{"formula": "intermetallic CaRhGa2", "sg": "No. 62", "xc": "r2SCAN meta-GGA", "computed energy band gap [eV]": 0.00}
{"formula": "LaF2Cl", "sg": "No. 166", "xc": "PBEsol+D3", "lowest zone-center optical phonon frequency (negative if imaginary) [1/cm]": 56.67}
{"formula": "Ba2Ca2BiAsO", "sg": "No. 107", "case": "at 300 K", "xc": "r2SCAN+rVV10", "lattice thermal conductivity (κl) along [100] [W m-1 K-1]": 3.4, "b-axis lattice thermal conductivity [W m-1 K-1]": 3.4, "c-axis lattice thermal conductivity [W m-1 K-1]": 1.5}
{"formula": "intermetallic Sr3Rh2", "sg": "No. 148", "case": "start: r²SCAN", "xc": "G0W0 from r2SCAN", "G0W0 electron lifetime at 2 eV [fs]": 4.0, "single-shot GW inelastic MFP of excited electrons at 2 eV [nm]": 0.8, "G0W0 hole lifetime at 2 eV [fs]": 1.9, "inelastic scattering length of holes at 2 eV in the G0W0 approximation [nm]": 0.1, "single-shot GW inelastic MFP of excited electrons at 5 eV [nm]": 0.3}